DFT results

Dy3 Ni1 Si2 (Pnma, No. 62) was studied in DFT-PBE, where its cell volume (Z = 4) equals 521.8 Å³.

Within DFT-r2SCAN, AgBi3O6 (P2/m) is found to have a volume of the unit cell of 153.1 Å³ and a number of formula units Z of 1.

Within DFT-r2SCAN, Be3N2 (beryllium nitride) (P-3m1, No. 164) is found to have a unit-cell volume of 31.65 Å³, a number of formula units Z of 1 and a volume per atom of 6.330 Å³.

Within revPBE, Ca1 La1 O6 Ru2 (Fm-3m, No. 225) is found to have a unit cell volume of 503.2 Å³ and a number of formula units Z of 4.

Mo1 Nb1 S8 W2 (Pmm2, No. 25) was studied in GFN1-xTB (tight binding), where its volume of the unit cell (12 atoms) equals 203.5 Å³.

Co3 Ge1 Si2 Ti3 (P-6, No. 174) was studied in DFT-PBEsol, where its unit cell volume (9 atoms) equals 115.5 Å³.

Al1 In1 S1 Se3 Zn1 (P1, No. 1) was studied in DFT-r2SCAN, where its conventional cell volume (7 atoms) equals 176.3 Å³.

B2 Nd1 Ru2 (Fddd, No. 70) was studied in DFT-r2SCAN, where its unit-cell volume equals 592.0 Å³ and its number of atoms in the cell equals 40.

monoclinic ZrO2 (P21/c) was studied in MACE-MPA-0+D3(BJ) (machine-learned potential), where its conventional cell volume (12 atoms) equals 145.0 Å³.

rhombohedral BiI3 (R-3) was studied in PBE+D3(BJ), where its unit cell volume (hexagonal axes) equals 1013 Å³, its number of formula units Z equals 6 and its volume per atom equals 42.22 Å³.

Y2Pd5Cu (Pbam) was studied in DFT-r2SCAN, where its unit-cell volume (16 atoms) equals 269.4 Å³.

Within MACE-MPA-0 (machine-learned potential), Cl1 Nd1 O4 Y2 (P4/mmm, No. 123) is found to have a cell volume V of 146.5 Å³, a number of atoms in the cell of 8 and a volume per atom of 18.31 Å³.

Within DFT-r2SCAN, Pd1 Pt8 Tc2 (C2/m, No. 12) is found to have a volume of the unit cell (22 atoms) of 330.0 Å³ and a volume per atom of 15.00 Å³.

Cr2 Cs2 Te3 (P-1, No. 2) was studied in DFT-r2SCAN, where its cell volume V equals 1149 Å³, its number of atoms in the cell equals 28 and its volume per atom equals 41.05 Å³.

rock-salt TiC (Fm-3m) was studied in GFN1-xTB (tight binding), where its unit-cell volume (Z = 4) equals 78.38 Å³.

Within DFT-PBE, Ba2 Ga1 O6 V1 (Pmm2, No. 25) is found to have a cell volume of 131.3 Å³ and a number of atoms in the cell of 10.

CuGeO3 (copper germanate) (Pnma, No. 62) was studied in r2SCAN+U+rVV10, where its volume of the conventional unit cell (20 atoms) equals 209.2 Å³.

Within DFT-r2SCAN, Rb1 Sb1 (P212121, No. 19) is found to have a unit-cell volume of 694.7 Å³ and a number of atoms in the cell of 16.

Within vdW-DF-cx, zincblende boron nitride is found to have a unit cell volume of 47.44 Å³, a number of atoms in the cell of 8 and a volume per atom of 5.930 Å³.

BaZnOS (barium zinc oxysulfide) (Cmcm, No. 63) was studied in DFT-r2SCAN, where its unit cell volume (16 atoms) equals 312.5 Å³.

Ge1 Hf1 Ir1 (P-6m2, No. 187) was studied in rSCAN, where its conventional cell volume (Z = 1) equals 49.34 Å³ and its volume per atom equals 16.45 Å³.

GdScO3 (gadolinium scandate) (P3m1, No. 156) was studied in SevenNet-0 (machine-learned potential), where its cell volume V (Z = 1) equals 64.91 Å³.

Within PET-OMat-S+D3(BJ) (machine-learned potential), InS (indium monosulfide) (P-6m2, No. 187) is found to have a unit cell volume of 209.3 Å³ and a number of atoms in the cell of 8.

Within DFT-PBEsol, NaBaLaWO6 (F-43m) is found to have a unit-cell volume of 620.3 Å³, a number of formula units Z of 4 and a volume per atom of 15.51 Å³.

Within DFT-PBEsol, In3 Mg1 (Cmmm, No. 65) is found to have a cell volume V (8 atoms) of 191.7 Å³.

N9 Sr2 Ti6 (P-31m, No. 162) was studied in DFT-r2SCAN, where its unit-cell volume (17 atoms) equals 200.6 Å³.

Within r2SCAN+U, Ag2 Cu2 F7 (C2/m, No. 12) is found to have a unit cell volume of 565.0 Å³ and a number of atoms in the cell of 44.

Within DFT-r2SCAN, Cd (cadmium metal) (R-3m, No. 166) is found to have a volume of the unit cell (hexagonal axes, 3 atoms) of 65.23 Å³ and a volume per atom of 21.74 Å³.

Within DFT-PBEsol, Al1 In1 N2 (P3m1, No. 156) is found to have a cell volume of 51.66 Å³ and a number of formula units Z of 1.

Within DFT-HSE06, Cs1 O5 Ti2 Tl1 (Cm, No. 8) is found to have a unit-cell volume (Z = 2) of 319.5 Å³.

Within r2SCAN+rVV10, half-Heusler LiMgBi is found to have a volume of the conventional unit cell (Z = 4) of 307.7 Å³.

Within MACE-MPA-0 (machine-learned potential), Hf1 N2 Zr1 (P-6m2, No. 187) is found to have a cell volume of 47.83 Å³ and a number of formula units Z of 1.